First-principles data

Q: What does r2SCAN+rVV10 give for SrIn2P2 (space group R-3m)?
A: The shear modulus μ is 37.6 GPa, the Young modulus is 93.0 GPa, the Poisson's ratio σ is 0.24, the density is 4.83 g cm⁻³, the hydrostatic bulk modulus is 58.9 GPa and the elastic anisotropy index Aᵁ is 0.66.

Task: estimate the r²SCAN result for a small electron polaron in Ca3(BO3)2 (calcium orthoborate) (space group R-3c) (remark: the carrier may be free).
Answer: self-trapping energy EST 0.93 eV, energy level below the conduction band minimum 3.57 eV and distortion energy E_dist 2.64 eV

Q: What does PBEsol+SOC give for PbMnY (space group P6_3/mmc)?
A: The computed E_gap is 0.0 eV.

Task: estimate the r²SCAN result for TiNb4Mo3 (space group Pmmm).
Answer: PDOS(EF) of titanium 3d orbitals per eV per atom of Ti 1.69, PDOS(EF) of niobium 4d orbitals per eV per atom of Nb 0.75 and PDOS(EF) of molybdenum 4d orbitals per eV per atom of Mo 0.60

Task: estimate the r²SCAN result for AgMnSeF2 (space group P4/mmm).
Answer: spin wave (SW) bandwidth WSW 151 meV

Task: estimate the r²SCAN result for CoAl24B7N32 (space group P1) (remark: the magnetic order is undecided).
Answer: magnetic moment per atom 0.1 Bohr magnetons per atom

Q: What does r²SCAN give for a neutral H interstitial (H_i) in Mo3TiC2N2 (space group P3m1) (pure-element reservoirs, 32-atom supercell)?
A: The formation enthalpy is -0.1 eV.

Q: What does r2SCAN with HSE06 band edges give for interstitial H in anorthite (CaAl2Si2O8) (space group P-1)?
A: The (+1/−1) transition level above the valence band is 4.60 eV and the (+1/−1) transition level below the conduction band is 2.12 eV.

Task: estimate the r2SCAN+rVV10 result for Rb3CeU2S6 (space group C2/m).
Answer: per-atom electron population of the occupied U(5f) states 3.1, U 5f-band center vs. VBM (occupied states) -0.46 eV, per-atom electron population of the occupied S(3p) states 4.8 and S 3p-band center vs. VBM (occupied states) -3.66 eV

Task: estimate the LC-ωPBE result for Bi3O4At (space group P4/mmm).
Answer: computed E_gap 6.1 eV

Q: What does r²SCAN give for Al3PdIr2Hf3 (space group P-62m)?
A: The optical absorption per unit volume of a small spherical particle in water between 400 and 700 nm is 12 μm²/μm³ and the optical absorption per unit volume of a small spherical particle in water between 700 and 1350 nm is 4.4 μm²/μm³.

Q: What does r²SCAN give for a neutral La vacancy in BaLaGaO4 (space group P212121) (La-rich)?
A: The unrelaxed formation energy E_f is 15.60 eV.

Q: What does r²SCAN give for WTi4 (space group P2_1/m)?
A: The per-atom electron population of the occupied Ti(3d) states is 2.9, the DOS-weighted average of E − EF over occupied Ti 3d states is -1.24 eV, the per-atom electron population of the occupied W(5d) states is 5.2 and the DOS-weighted average of E − EF over occupied W 5d states is -1.94 eV.

Q: What does r2SCAN+U give for Ti7MnCaSr7O24 (space group R3m)?
A: The ab-plane hole mass is 1.9 m₀ and the mh* along c is 1.9 m₀.

Q: What does r²SCAN give for IrSrO4 (space group C2/c)?
A: The C44 is 41.1 GPa, the C55 is 34.3 GPa, the C66 is 25.4 GPa, the C15 is -7.1 GPa, the C25 is 4.3 GPa and the C35 is -31.6 GPa.

Task: estimate the r2SCAN+rVV10 result for InPbNaCl4 (space group P2_1/m).
Answer: formation energy -1.4 eV per atom

Q: What does r2SCAN on a learned potential's paths give for Ag vacancy migration in Ag2K2GeS4 (space group Fddd) (ion charge: 1, path: the easiest)?
A: The diffusion barrier is 0.90 eV.

Task: estimate the HSE result for BiFeSe (space group P21/c).
Answer: computed E_gap 0.0 eV

Q: What does r2SCAN+rVV10 give for ScSiTe3 (space group P-31m)?
A: The compression modulus is 26 GPa.

Task: estimate the HSE result for MnHgRbCl5 (space group C2/c).
Answer: computed smallest direct gap 3.03 eV and computed band-gap energy (incl. SOC) 3.01 eV

Task: estimate the r2SCAN+rVV10 result for Pa2LiRb3S6 (space group C2/m).
Answer: S 3p-band center vs. VBM (occupied states) -3.35 eV

Task: estimate the r2SCAN shifted to the HSE06 gap+SOC result for Rb3YSc2Te6 (space group C2/m).
Answer: index of refraction at 589 nm for light polarized perpendicular to the ab-plane 2.65, nb(589 nm) 3.16 and refractive index along the a axis at 589 nm 3.17

Task: estimate the DFT-LDA result for a SnBe2GeP4(100) slab (space group I-4) (7.9 Å thick) (remark: doubtful: it includes the strain energy of another functional's geometry).
Answer: surface energy γ 1.3 J/m2

Q: What does r²SCAN give for FeVSi (space group Amm2)?
A: The D(EF) is 0.66 per eV per atom.

Task: estimate the r2SCAN+U+rVV10 result for Fe2MnCsBr8 (space group Cm).
Answer: magnetic moment per atom 0.3 Bohr magnetons per atom

Task: estimate the r2SCAN with HSE06 band edges result for an In-site vacancy (V_In) in ordered In0.75Al0.25P (space group P-43m) (in the growth environment that most promotes this defect).
Answer: energy of formation for net charge -3 with the electron chemical potential at the VBM 6.91 eV

Q: What does r2SCAN+SOC give for RhSO4F (space group P-1) (remark: The undoped crystal's own electrons and holes change the coefficient by 10 μV/K or more up to 10¹⁸ per cm³ at 900 K, and the second set's often at heavier doping and lower temperature too. Those values hang on the gap, and on giving electrons and holes the same relaxation time. r2SCAN usually makes a gap too narrow. HSE06 gives these bands a gap of 3.23 eV)?
A: The 900 K thermoelectric power (TEP) without doping is -397 μV K⁻¹.

Q: What does r2SCAN+rVV10 give for TcBr4 (technetium tetrabromide) (space group Pbca)?
A: The spacing between the uppermost valence band and the next one of like spin is 0.00 eV.

Q: What does r2SCAN+U give for Ba3Sn2VO9 (space group C2/m)?
A: The me* is 5.80 m₀.

Task: estimate the r2SCAN shifted to the HSE06 gap result for TaLaN3 (space group P1).
Answer: computed E_onset − Eg 0.18 eV, lowest photon energy with direct absorption coefficient α_dir ≥ 10 μm⁻¹ 3.02 eV, direct-transition absorption coefficient α(589 nm) 0.00 per μm and theoretical maximum power conversion efficiency of a 0.5 μm thick solar cell from direct absorption 10.2 %

Q: What does r²SCAN give for Zn3Ni2Gd4 (space group P2/m)?
A: The nearest-neighbour spacing d(Ni–Ni) is 2.44 Å, the first-neighbor distance r(Gd–Ni) is 2.67 Å, the first-neighbor distance r(Ni–Zn) is 2.72 Å and the nearest-neighbour spacing d(Zn–Zn) is 2.78 Å.

Task: estimate the r²SCAN result for InRh2P (space group Pmmn).
Answer: CIE L* 77, colour parameter a* -1, b* 3 and colour coordinate C* (CIELAB) 3